| formula | space group | theory | result | experiment |
|---|---|---|---|---|
| Mn2TiO4 | P4322, no. 95 | r2SCAN+U | energy above hull 0.0 meV/atom; density 4.51 g/cm³ | density = 4.49 g/cm³ (α, slowly cooled) |
| Ca2Mg(BO3)2 | C2/m, no. 12 | DFT (r2SCAN) | vibrational free energy (50 K) 92 meV/atom; vibrational free energy (100 K) 91 meV/atom; vibrational free energy (200 K) 84 meV/atom; vibrational free energy (298 K) 71 meV/atom; vibrational free energy (600 K) -1 meV/atom; vibrational free energy (1000 K) -149 meV/atom | - |